{"formula": "Cu2CdGeTeS3", "sg": "Cm, no. 8", "xc": "r2SCAN + SOC", "remark": "The undoped crystal's own electrons and holes change the coefficient by 10 μV/K or more up to 10¹⁸ per cm³ at 600 K and up to 10¹⁹ at 900 K, and the second set's often at heavier doping and lower temperature too. Those values, of which some even have their sign reversed, hang on the gap, and on giving electrons and holes the same relaxation time. r2SCAN usually makes a gap too narrow. HSE06 gives these bands a gap of 1.17 eV", "intrinsic Seebeck coefficient at room temperature [uV/K]": -550, "intrinsic Seebeck coefficient at 600 K [uV/K]": -275, "intrinsic Seebeck coefficient at 900 K [uV/K]": -186}
{"formula": "SrZnSi", "sg": "P63/mmc, no. 194", "xc": "r2SCAN + SOC", "remark": "The undoped crystal's own electrons and holes change the coefficient by 10 μV/K or more up to 10²⁰ per cm³ at 300 K, up to 10²⁰ at 600 K and up to 10²¹ at 900 K, and the second set's often at heavier doping and lower temperature too. Those values, of which some even have their sign reversed, hang on the overlap, and on giving electrons and holes the same relaxation time. r2SCAN can close a real gap. HSE06 gives these bands no gap", "intrinsic Seebeck coefficient at 600 K [uV/K]": -11}
{"formula": "ordered AgTe0.5SeS0.5", "sg": "Cc, no. 9", "xc": "HSE06 + SOC", "Seebeck coefficient along the maximum-conductivity direction at zero doping and T = 600 K [uV/K]": 212, "Seebeck coefficient along the maximum-conductivity direction at zero doping and T = 900 K [uV/K]": 136, "600 K undoped thermopower along the axis of second-highest σ [uV/K]": -352, "900 K undoped thermopower along the axis of second-highest σ [uV/K]": -138, "Seebeck coeff. (intrinsic, 3rd most conductive direction, 900 K) [uV/K]": -17}
{"formula": "Y4Te3Se4", "sg": "C2/m, no. 12", "xc": "r2SCAN + SOC", "intrinsic Seebeck coefficient at 900 K [uV/K]": -440}